First-principles data

compound	space group	functional	formation energy from the elements [eV atom⁻¹]
GaAuNi$_3$La	P2/m	r2SCAN meta-GGA	-0.47